RbCrSe2 (R3m) by r2SCAN shifted to the HSE06 gap → refractive index at long wavelengths 2.64, electronic permittivity 6.97, refractive index at 589 nm 3.26, birefringence at long wavelengths 0.271, birefringence at 589 nm 0.632, onset of direct absorption at 1 per μm 2.14 eV